Calculated properties

| Crystal | Space group | System | Method | Remark | Calculated band gap [eV] | observed |
|---|---|---|---|---|---|---|
| CsKCd2As2 | C2/m | - | HISS | - | 0.76 | - |
| K4NpPu3O8 | R-3m | - | HSE06 | - | 1.95 | - |
| Zr6Ti12O(11-20) slab | R-3m | 9.0 Å film | PBEsol | - | 0.00 | - |
| HoPd3S4 | Pm-3n | - | HSE06 | 4f levels left out | 0.00 | - |
| Ir4Bi4Se3S | R3 | - | M06 | - | 2.22 | - |
| Se | C222_1 | -2% uniaxial strain along [010] | HSE12 | - | 1.91 | unstrained Se (hexagonal, P3121): band gap 1.74 eV (300 K) |
| BaAg2NiF6 | P2_1/c | - | HSE06 | - | 4.00 | - |
| GdRe4Si2 | Pnnm | - | r²SCAN | - | 0.00 | - |